Simulation summary

Q: What does r2SCAN+rVV10 give for a-ZrLaOx (Zr:La = 53:47) (remark: a learned potential made the glass)?
A: The vibrational entropy at 300 K is 2.72 k_B per atom and the zero-point energy is 58.8 meV per atom.

Task: estimate the PET-OMAD-S (machine-learned potential) result for MgHfPd2 [Fm-3m].
Answer: softest optical mode frequency at q = 0 (negative if unstable) 98.19 cm^-1, direction-averaged CLTE at 300 K 12.45 ×10⁻⁶ K⁻¹, Grüneisen γ(300 K) 2.082, Cp at 300 K 97.36 J/(mol K) and entropy S at T = 298.15 K 154.36 J/(mol K)

Q: What does PBEsol+DMFT give for FeIr₃ [P4/mmm] ((001) plane strained biaxially by +1.5%)?
A: The Sommerfeld coefficient γ is 15.800 mJ/(mol K²).

Task: estimate the DFT-r2SCAN result for AlCo₄GaTi₂ [P4/mmm].
Answer: distance to the convex hull 0.0 meV per atom, crystal binding energy relative to isolated atoms 4.89 eV atom⁻¹, DOS at EF 0.25 per eV per atom, unrenormalised electronic heat capacity coefficient 4.64 mJ/(mol K²) and density ρ 7.22 g/cm³

Task: estimate the r2SCAN+U result for BiNi₂O₆Sc [R3].
Answer: molar heat capacity at constant volume at 50 K 21 J/(mol K), molar heat capacity at constant volume at 100 K 72 J/(mol K), molar heat capacity at constant volume at 200 K 154 J/(mol K), molar heat capacity at constant volume at 298 K 196 J/(mol K), molar heat capacity at constant volume at 600 K 234 J/(mol K) and molar heat capacity at constant volume at 1000 K 243 J/(mol K)

Task: estimate the a learned potential, harmonic, on a structure that the potential relaxed and DFT didn't result for SiTaTi [Fmmm].
Answer: first phononic band gap edge ratio from a machine-learned interatomic potential (upper/lower, 1 when there is no gap) 1.08, EZP (ML potential) 45.2 meV per atom and vibrational entropy at 298 K by a learned potential 76.5 J/(mol K)

Q: What does r2SCAN+rVV10 give for Ba₂CaP₂ [P2₁/c]?
A: The 50 K vibrational entropy is 32.0 J/(mol K), the 100 K vibrational entropy is 78.5 J/(mol K), the 200 K vibrational entropy is 148.0 J/(mol K), the 298 K vibrational entropy is 194.0 J/(mol K), the 600 K vibrational entropy is 279.0 J/(mol K) and the 1000 K vibrational entropy is 342.0 J/(mol K).

Task: estimate the DFT-r2SCAN result for Au₄CdInY₂ [P4/mmm].
Answer: distance to the convex hull 2 meV per atom, crystal binding energy relative to isolated atoms 3.92 eV atom⁻¹, DOS at EF 0.46 per eV per atom, unrenormalised electronic heat capacity coefficient 8.64 mJ/(mol K²), density ρ 11.86 g/cm³ and formation energy E_f calculated with spin–orbit coupling (SOC) -0.751 eV atom⁻¹

Task: estimate the r2SCAN+rVV10 result for AlH₄KO₁₄P₄ [P1̄].
Answer: molar heat capacity at constant volume at 50 K 50 J/(mol K), molar heat capacity at constant volume at 100 K 125 J/(mol K), molar heat capacity at constant volume at 200 K 245 J/(mol K), molar heat capacity at constant volume at 298 K 329 J/(mol K), molar heat capacity at constant volume at 600 K 466 J/(mol K) and molar heat capacity at constant volume at 1000 K 533 J/(mol K)

Q: What does DFT-r2SCAN give for Sc2PtZn2 [Cmmm]?
A: The distance to the convex hull is 93 meV per atom, the crystal binding energy relative to isolated atoms is 4.03 eV atom⁻¹, the DOS at EF is 0.51 per eV per atom, the unrenormalised electronic heat capacity coefficient is 6.00 mJ/(mol K²), the density ρ is 8.08 g/cm³ and the formation energy E_f calculated with spin–orbit coupling (SOC) is -0.685 eV atom⁻¹.

Q: What does DFT-r2SCAN give for Pd₅ScZn₂ [I4/mmm]?
A: The distance to the convex hull is 7 meV per atom, the crystal binding energy relative to isolated atoms is 4.16 eV atom⁻¹, the DOS at EF is 0.37 per eV per atom, the unrenormalised electronic heat capacity coefficient is 6.96 mJ/(mol K²) and the density ρ is 9.89 g/cm³.

Q: What does PBEsol+DMFT give for Ag₄Co₃Cu₅ [P3m1]?
A: The Sommerfeld coefficient γ is 82.55 mJ/(mol K²).